1. Pd4SiGe (Imma): DFT-r2SCAN average bond length from Ge to its 9 closest atoms 2.610 Å